DFT results

Within HSE06, HgLi₂Se₄Si (I4̄2m) is found to have an electron band mass of 0.19 mₑ. Cl₄Rb₂V (I4/mmm) was studied in r2SCAN+U+rVV10, where its electron band mass equals 1.40 mₑ. Within HSE06, Mg₃PbSe₂Te₂ (Fmm2) is found to have an electron band mass of 0.53 mₑ. Within r²SCAN, CuLaO₃ (Ama2) is found to have an electron band mass of 2.90 mₑ.